Calculated properties

Cd3Zn2Se4Te (space group Cm) by DFT (PBEsol) -> unit-cell volume 535.1 Å³, number of atoms in the cell 20
Ag4BC3 (space group P-6m2) by SevenNet-0 (machine-learned potential) -> conventional cell volume 115.9 Å³, number of atoms in the cell 8
IrPdCuGa (space group F-43m) by MS0 -> volume of the unit cell 210.3 Å³, number of formula units Z 4
YBeC5 (space group Amm2) by r2SCAN meta-GGA -> volume of the unit cell (14 atoms) 143.1 Å³
SnSiGe2 (space group P-4m2) by SCAN -> unit cell volume 99.00 Å³, number of formula units Z 1
AlPS4 (space group I-4) by PET-OMat-S (machine-learned potential) -> cell volume (Z = 2) 284.2 Å³, volume per atom 23.68 Å³
Hf5Co4 (space group C2/m) by r2SCAN meta-GGA -> unit cell volume 297.4 Å³, number of atoms in the cell 18
Ti5NbC3 (space group C2/m) by r2SCAN meta-GGA -> unit cell volume 479.9 Å³, number of formula units Z 4
Zn3InAsSe3 (space group Pmm2) by HSE06 hybrid DFT -> volume of the unit cell (Z = 1) 196.5 Å³, volume per atom 24.56 Å³
ZrCu4Sn (space group F-43m) by r2SCAN meta-GGA -> unit cell volume (24 atoms) 354.2 Å³, volume per atom 14.76 Å³
cubic scandium nitride by DFT (PBE) -> unit cell volume (8 atoms) 92.26 Å³
BaZn2AlGe (space group Fmm2) by DFT-LDA -> unit-cell volume 411.9 Å³, number of formula units Z 4
MnFe6B2 (space group Immm) by r2SCAN meta-GGA -> unit-cell volume (Z = 4) 373.7 Å³, volume per atom 10.38 Å³
K2La2Zn13 (space group R-3m) by r2SCAN+rVV10 -> conventional cell volume (hexagonal axes, Z = 3) 1041 Å³
HfZr2GeO8 (space group P-4m2) by SevenNet-0 (machine-learned potential) -> volume of the unit cell 135.6 Å³, number of formula units Z 1
BaPbZr2O6 (space group Amm2) by PET-OMAD-S (machine-learned potential) -> unit-cell volume (Z = 2) 291.0 Å³, volume per atom 14.55 Å³
antiperovskite Sc3InN by r2SCAN meta-GGA -> volume of the unit cell (Z = 1) 88.40 Å³
HfAu (space group Pmma) by r2SCAN+SOC -> unit cell volume 76.22 Å³, number of atoms in the cell 4
TiCo (space group Pm-3m) by vdW-DF-cx -> cell volume (Z = 1) 25.38 Å³
CuAu-I ordered InGaAs2 (space group P-4m2) by DFT (PBE) -> cell volume 107.3 Å³, number of atoms in the cell 4, volume per atom 26.82 Å³
Nb5Fe3 (space group P4/mmm) by r2SCAN meta-GGA -> unit cell volume (8 atoms) 125.3 Å³, volume per atom 15.66 Å³
PtNi2 (space group Immm) by DFT (PBEsol) -> unit-cell volume 72.54 Å³, number of formula units Z 2, volume per atom 12.09 Å³
Gd2Zn2Cu (space group C2/m) by PET-OMat-S (machine-learned potential) -> cell volume V 431.6 Å³, number of formula units Z 4
Mn2HfO4 (space group P4122) by PBE+U -> cell volume 364.8 Å³, number of atoms in the cell 28, volume per atom 13.03 Å³